Calculated properties

Calculations on the (010) surface plane of CMo2NTi2 in Imm2 (8.4 Å film) with DFT-PBEsol yield a near-Fermi-level density of states (DOS, window half-width ≈ 0.2 eV) of 0.831 states/eV per atom.
With hybrid DFT (HSE06), we obtain for a film, in (10-10) orientation, of Al3RhSc3Sn2 (about 12 Å thick (on the ordered crystal's own axes), with Lu for the outermost Sc) a near-Fermi-level density of states (DOS, window half-width ≈ 0.2 eV) of 0.384 states/eV per atom.
With vdW-DF3-opt2, we obtain for CdCuLa2Si2 in P-6m2 a near-Fermi-level density of states (DOS, window half-width ≈ 0.2 eV) of 0.807 states/eV per atom.
Calculations on Sr2Rh3Pt in R-3m (at 2.5 GPa) with TPSS yield a near-Fermi-level density of states (DOS, window half-width ≈ 0.2 eV) of 0.849 states/eV per atom.
With DFT (r2SCAN), we obtain for Pt2Si in I4/mmm a near-Fermi-level density of states (DOS, window half-width ≈ 0.2 eV) of 0.237 states/eV per atom and an average v_F of 11.16 10⁵ m/s.
With PBEsol+SOC, we obtain for Pt2SnU in P6_3/mmc (+2.4% biaxial strain in the (0001) plane) (remark: doubtful) a near-Fermi-level density of states (DOS, window half-width ≈ 0.2 eV) of 1.734 states/eV per atom, a maximum atom-resolved spin moment of 0.193 Bohr magnetons and a maximum on-site orbital magnetic moment (absolute value) of 0.140 Bohr magnetons.
With HISS+SOC, we obtain for GaGePt6 in I-42m (-0.8% biaxial strain in the (001) plane) a near-Fermi-level density of states (DOS, window half-width ≈ 0.2 eV) of 0.438 states/eV per atom.
With MS0, we obtain for FePd4Sc5 in P4/mmm a near-Fermi-level density of states (DOS, window half-width ≈ 0.2 eV) of 0.501 states/eV per atom.
With hybrid DFT (HSE06), we obtain for the (101) surface plane of Au2In in I4/mcm (9.1 Å film) a near-Fermi-level density of states (DOS, window half-width ≈ 0.2 eV) of 0.290 states/eV per atom.
With hybrid DFT (HSE06), we obtain for Au3Ca2Cd2Pd in P3m1 (on the lattice of Ca2PdAu3In2) a near-Fermi-level density of states (DOS, window half-width ≈ 0.2 eV) of 0.388 states/eV per atom.
With DFT-PBEsol, we obtain for GeHf3Si2Zr3 in P-62m a near-Fermi-level density of states (DOS, window half-width ≈ 0.2 eV) of 0.585 states/eV per atom.
With N12, we obtain for NiPdSrZn in R3m a near-Fermi-level density of states (DOS, window half-width ≈ 0.2 eV) of 0.424 states/eV per atom and an average v_F of 5.850 10⁵ m/s.